DFT results

When La₂NiO₃F₂ (Cccm) is calculated with r²SCAN+U, the atomic volume is 13.3 Å3/atom. We ran GGA-PBEsol on Sr2CaGa2As4 (C2/m) (-2.4% biaxial strain in the (001) plane) and found that its atomic volume is 23.8 Å3/atom. When Ba₂InV₃O₁₁ (P2₁/c) is calculated with r²SCAN, the electron mass parallel to the b-axis is 4.5 m_0, the electron effective mass me* at 2° from c is 8.2 m_0 and the me* (2° from a*) is 42 m_0. We ran r²SCAN on Cu(SO2)2(PF6)2 (Fdd2) and found that its E_form is -2.15 eV/atom. When Ba₂Ir₂In (Immm) is calculated with r²SCAN, the electronic DOS at the Fermi energy is 0.45 per eV per atom. When substitutional tellurium on the germanium site (Te(Ge)) in ilmenite-type zinc metagermanate (1 in 8) is calculated with r²SCAN, the calculated largest energy gap near the Fermi level is 1.746 eV and the calculated E_LUMO − E_HOMO is 1.746 eV. When Hf₃ZrS₈ (R3̄m) is calculated with r²SCAN+rVV10, the K0 is 37 GPa. We ran DFT-LDA on NaGaSe₂O₈ (C2/m) and found that its atomic volume is 12.3 Å3/atom. When WSi2N4 (R3m) is calculated with r²SCAN+rVV10, the E_form is -1.16 eV/atom. We ran r²SCAN with HSE06 band edges on substitutional tin on the gallium site (Sn(Ga)) in LiGaSi₂O₆ clinopyroxene (C2/c) (in the growth that favours it most) (remark: The perfect crystal gains by a distortion that a defect or a carrier set off in another calculation, so it is probably unstable at 0 K, and these numbers are for the undistorted form) and found that its E_form at the VBM (q = +1) is -3.27 eV, its E_form at the VBM (q = 0) is 2.01 eV and its E_form at the VBM (q = -1) is 6.87 eV. We ran GGA-PBEsol on AgCuGa₂O₄ (P6̄m2) (at 3 GPa) and found that its minimum optical phonon frequency ω_min at the Γ point (imaginary modes negative) is 43.39 cm⁻¹. When Ba2ZrOSe3 (Immm) is calculated with r²SCAN+rVV10, the elastic tensor component C11 is 168 GPa, the elastic tensor component C12 is 38.5 GPa, the elastic tensor component C13 is 30.8 GPa, the elastic tensor component C22 is 140 GPa, the elastic tensor component C23 is 22.4 GPa and the elastic tensor component C33 is 122 GPa. When C₆H₁₂BO₄N₂Br (P1) is calculated with r²SCAN+rVV10, the E_form is -0.61 eV/atom. We ran MGGAC on Ti₅In₃ (Cmmm) and found that its calculated energy gap is 0.00 eV. We ran r²SCAN on Zr₂Mn₃Al (P6₃/mmc) and found that its worst-axis resistivity scaling figure of merit ρ0 × λ is 29.2 ×10⁻¹⁶ Ω m². When Co₅Al₃ (Cmmm) is calculated with SOGGA11, the density of states N(E) averaged over approximately EF ± 0.4 eV is 0.949 states/eV per atom, the spin polarization P close to the Fermi level is -36.45 % and the maximum spin magnetic moment on a single atom is 1.456 μB. We ran r²SCAN+rVV10 on glassy Si₀.₈₉B₀.₀₆Ca₀.₀₅O₀.₄₅₉N₀.₉₇₄ (remark: a learned potential made the glass) and found that its longitudinal elastic wave speed is 8.70 km s⁻¹ and its vT is 4.97 km s⁻¹. We ran r²SCAN+rVV10 on Sr₂Eu₂Bi₂O (I4/mmm) and found that its E_form is -1.75 eV/atom. We ran HSE on RbAuP (Cmce) and found that its calculated direct band gap is 1.82 eV, its calculated fundamental gap including spin–orbit effects is 1.24 eV and its calculated direct band gap with SOC is 1.83 eV. When SrCuGe (P6̄m2) is calculated with r²SCAN, the shortest Cu–Ge bond length is 2.41 Å and the shortest Sr–Ge bond length is 3.34 Å. When MgGa₂GeN₄ (I4̄2m) is calculated with a photovoltaic cell's simulation (drift-diffusion, with HSE06's gap and AMSET on r²SCAN's bands), the power conversion efficiency under 520 nm laser illumination is 0.00 %. We ran r²SCAN+rVV10 on amorphous Sb9As7Se84 and found that its density (d) is 4.449 g/cm³, its elastic modulus (E) is 12.293 GPa and its average bond distance is 2.446 Å. We ran r²SCAN+rVV10 on AuGe₃Te₄ (Amm2) and found that its atomic volume is 25.1 Å3/atom. We ran r²SCAN on ScPdPt₂ (P4/mmm) and found that its K0 is 197 GPa. We ran rVV10 on hafnium triselenide (P2₁/m) (-0.5% biaxial strain in the (001) plane) and found that its atomic volume is 24.3 Å3/atom. When Ti₂Nb₃W₅Si₈N₂₂ (P3m1) is calculated with r²SCAN, the E_form is -1.15 eV/atom. We ran optB88-vdW on CaPbTi₂O₆ (P4mm) and found that its calculated smallest direct gap is 2.709 eV. When RbLaGeSe₄ (P2₁) is calculated with r²SCAN+rVV10 shifted to the HSE06 gap, the long-wavelength limit of the optical refractive index n∞ is 2.36, the ion-clamped dielectric constant is 5.56, the RI at 589 nm is 2.52, the Δn (long-wavelength limit) is 0.109, the 589 nm birefringence is 0.159 and the absorption threshold for vertical transitions at α = 1 μm⁻¹ is 2.76 eV. We ran r²SCAN on BaIr₂Ge₂ (P2₁/c) and found that its plasma frequency is 2.28 eV, its root-mean-square Fermi velocity is 3.61 ×10⁵ m/s, its product of electrical resistivity ρ and carrier mean free path λ is 35.9 ×10⁻¹⁶ Ω m², its plasma frequency along the direction where it is lowest is 1.56 eV, its ħω_p (max) is 3.01 eV and its product of bulk resistivity and mean free path (ρ0λ) along the optimal axis is 21.0 ×10⁻¹⁶ Ω m². When substitutional platinum on the silver site (Pt(Ag)) (site 4 of 7) in Pd₃Ag₁₃ (Amm2) (1 in 26) is calculated with GGA-PBEsol, the substitution energy E_sub is 0.09 eV. When LiBa35O36 (P3m1) is calculated with r²SCAN0, the theoretical density is 6.16 g/cm³. We ran r²SCAN on ZrTi₂TaN₄ (P2/m) and found that its zirconium 4d occupation number per atom is 2.5, its occupied Zr 4d band center relative to the Fermi level is -4.66 eV, its titanium 3d occupation number per atom is 2.5, its occupied Ti 3d band center relative to the Fermi level is -3.87 eV, its tantalum 5d occupation number per atom is 3.2 and its occupied Ta 5d band center relative to the Fermi level is -4.66 eV.